Reported measurements

Experiment gives Na3Li3In2F12 (garnet, Ia-3d, 160 atoms per cell) a unit cell volume of 2040 Å³.